DFT results

a-Ge₂₁Se₂₉Te₅₀ by r2SCAN with HSE06's shift (remark: a learned potential made the glass) → index of refraction at 1550 nm 3.777